Simulation summary

ordered AgInTe1.5S0.5 (space group C2), F at the Te position (FTe), site 2a at 0 0.73 0, in the growth that favours it most by r2SCAN+rVV10 with HSE06 band edges (remark: further charges may be stable) -> E_f(q = +1, EF = E_VBM) 0.75 eV, E_f(q = -1, EF = E_VBM) 2.71 eV
rock-salt RbCl (space group Fm-3m) by r2SCAN and r2SCAN+rVV10 -> clamped-ion dielectric permittivity ε(∞) 2.28, ε_ionic 2.29, n 1.51, refractive index anisotropy (Δn) 0.000, reflectance in the transparent region below the gap 0.041, electronic polarisability 5.00 Å³ per formula unit [measured: electronic permittivity = 2.19 (rock-salt, square of optical refractive index), refractive index = 1.4936 (cubic, at 589 nm)]
ordered Mg0.5Zn0.5S (space group Pmc21), S monovacancy (VS), site 2a at 0 0.17 0.39 by r2SCAN with HSE06 band edges -> number of unpaired electrons per defect of charge +2 0.00, number of unpaired electrons per defect of charge 0 0.00, number of unpaired electrons per defect of charge -1 1, number of unpaired electrons per defect of charge -2 0.00
EuHg3 intermetallic (space group P63/mmc) by r2SCAN -> formation energy from the elements -0.47 eV per atom
PdAu4Sn intermetallic (space group C2/m) by r2SCAN -> (ρλ)_max (worst transport axis) 15.6 ×10⁻¹⁶ Ω m²
WMo2Fe intermetallic (space group Cmmm) by r2SCAN -> spectral width of the indefinite-permittivity range 0.00 eV, mean interband ε″ (800–2500 nm) 54
Ba3SnO (space group Imma), at 300 K by r2SCAN+rVV10 -> phonon thermal conductivity along the a axis 0.97 W/(m·K), lattice thermal conductivity along [010] 0.99 W/(m·K), lattice thermal conductivity along [001] 1.0 W/(m·K)
C5H8Cu2N4 (space group Pna21) by r2SCAN+rVV10 -> E_hull 208 meV per atom, atomisation energy per atom 4.46 eV per atom, calculated density 2.16 g/cc
LaCeS2F2 (space group P4mm) by r2SCAN -> m*_DOS (electrons) 0.34 m_0, NC (300 K) 4.9e+18 cm⁻³, energy separation to the next conduction band of the same spin 0.43 eV, energy separation to the opposite-spin conduction band minimum 0.11 eV, hole effective mass mh* 6.2 m_0, m*_DOS,h 4.8 m_0
Mg6ZnGa5 intermetallic (space group Cmmm) by r2SCAN -> C11 97.3 GPa, C12 24.5 GPa, C13 40.7 GPa, C22 96.2 GPa, C23 40.8 GPa, C33 96.6 GPa
SrI4 (space group C2/m) by r2SCAN -> calculated density 3.98 g/cc, atomisation energy per atom 2.50 eV per atom
Sc4AsSe4 (space group I4/m), (110)-oriented surface, 12.0 Å film by r2SCAN -> surface energy γ 0.93 J/m²
PbCd3Cl8 (space group R-3m) by r2SCAN+rVV10 -> number of electrons in occupied 6s states per Pb atom 2.0, VBM-referenced center of mass of the occupied Pb 6s partial DOS -5.78 eV, number of electrons in occupied 6p states per Pb atom 1.3, number of electrons in occupied 4d states per Cd atom 10, VBM-referenced center of mass of the occupied Cd 4d partial DOS -7.17 eV, number of electrons in occupied 3p states per Cl atom 5.6
hafnium tin platinum selenide HfSnPtSe6 (space group P3m1) by rev-vdW-DF2 -> density of states N(E) averaged over approximately EF ± 0.2 eV 0.117 states/eV per atom
magnesium indium oxide MgIn2O4 (space group Imma) by r2SCAN -> calculated density 6.02 g/cc, signed distance to the hull of all other phases (positive above) 33 meV per atom, atomisation energy per atom 4.69 eV per atom
lithium palladium thallium germanide Li4Pd2TlGe (space group P-4m2) by r2SCAN -> palladium electric field gradient (Vzz) 2.48 ×10²¹ V/m², Pd quadrupolar asymmetry parameter ηQ 0.84, magnitude of the Pd quadrupole coupling constant 39.6 MHz, highest nuclear quadrupole resonance frequency of palladium 10.8 MHz, thallium electric field gradient (Vzz) -5.63 ×10²¹ V/m², Tl quadrupolar asymmetry parameter ηQ 0.00